Computed values

At the r²SCAN level, rhombohedral TlTi4S8 in R-3m shows a crystal density of 3.41 g/cc, an energy above the lowest-energy combination of other phases of -2 meV atom⁻¹, a cohesive energy (E_coh) of 4.86 eV/atom and a density of states at the Fermi energy of 0.43 per eV per atom.

According to r²SCAN, rhombohedral Fe6WO12 in R-3 has a crystal density of 5.36 g/cc, an energy above the lowest-energy combination of other phases of 97 meV atom⁻¹ and a cohesive energy (E_coh) of 5.41 eV/atom.

At the r²SCAN level, orthorhombic FeGeAsO in Pmc21 (remark: elastically unstable) shows a crystal density of 5.10 g/cc.

At the r2SCAN+U level, Mg15CoO16 in P4/mmm shows a crystal density of 3.78 g/cc and an energy above the lowest-energy combination of other phases of 0 meV atom⁻¹.